Simulation summary

r2SCAN+rVV10 gives CuFe2O2F4 (space group P21/c) a cell volume V (18 atoms) of 196.2 Å³.
r2SCAN meta-GGA gives Ba3CaPb2O8 (space group P-3m1) a cell volume V of 259.2 Å³ and a number of formula units Z of 1.
MACE-MPA-0 (machine-learned potential) predicts that Ag2AlBSe4 (space group I-4) has a cell volume V of 360.1 Å³ and a number of atoms in the cell of 16.
r2SCAN meta-GGA gives IrNiCu2Al4 (space group Pmmm) a cell volume V (Z = 1) of 102.4 Å³ and a volume per atom of 12.80 Å³.
r2SCAN meta-GGA gives Hf3VC2Si2 (space group P3m1) a cell volume V (Z = 1) of 115.4 Å³.
HSE06+D3 predicts that Ga5As5H5I2BrCl2 (space group Pmn21) has a cell volume V (40 atoms) of 905.6 Å³.
DFT (PBEsol) gives HfTiInN (space group P-3m1) a cell volume V of 122.2 Å³ and a number of atoms in the cell of 8.
SevenNet-0 (machine-learned potential) predicts that Hf3VO8 (space group Cm) has a cell volume V (24 atoms) of 339.0 Å³.